First-principles data

scheelite-type NaTcO4 (I41/a); r²SCAN; conventional cell volume: 328.1 Å³; number of formula units Z: 4